Task: estimate the DFT-HSE06 result for Na3Sr3AsSb2 (P-62m).
Answer: unit cell volume (9 atoms) 274.4 Å³ and volume per atom 30.49 Å³

Task: estimate the DFT-PBEsol result for LiAgSO4 (I-4).
Answer: unit cell volume (Z = 2) 192.7 Å³

Q: What does GFN1-xTB (tight binding) give for Ti3HfCN3 (P4mm)?
A: The unit cell volume (8 atoms) is 77.49 Å³.

Task: estimate the DFT-PBEsol result for MnCrFe4Pt2Pd4 (P-1).
Answer: unit cell volume (Z = 1) 162.2 Å³